## Cs2HgZn2SnTe6 [C2/c]
r²SCAN+rVV10 results
net spin moment: 0.00 μ_B/atom